{"compound": "Y2Hf3NbRh6", "space_group": "I4mm", "method": "DFT-r2SCAN", "conventional cell volume (24 atoms) [Å³]": 434.8}